Computed values

crystal & space group & functional & result \\
\hline
ZrSnGe4Si2O16 & Cm & rigid-ion Morse (force field) & volume of the unit cell (48 atoms) 472.2 Å³; volume per atom 9.838 Å³ \\
Ga25 In1 N4 & R$\bar{3}$m, No. 166 & r2SCAN meta-GGA & unit cell volume (hexagonal axes) 1747 Å³; number of formula units Z 3; volume per atom 19.41 Å³ \\
wurtzite beryllium sulphide & - & rVV10 & conventional cell volume (4 atoms) 58.40 Å³ \\
O6 Pb2 Ta1 Zr1 & R3m, No. 160 & AM05 & unit-cell volume (hexagonal axes, 30 atoms) 414.3 Å³ \\
Br2 I2 O3 W2 & P1, No. 1 & rev-vdW-DF2 & unit cell volume (Z = 2) 444.6 Å³ \\
Fe3 Mn1 Pt2 & P4/mmm, No. 123 & PET-OMat-S (machine-learned potential) & unit-cell volume (6 atoms) 76.59 Å³; volume per atom 12.77 Å³ \\
O4 Pb1 Ti1 & P4/nbm, No. 125 & r2SCAN+rVV10 & volume of the unit cell (12 atoms) 130.1 Å³ \\
Cd3ZnSe4 & P3m1 & Stillinger-Weber (force field) & cell volume V 210.6 Å³; number of atoms in the cell 8 \\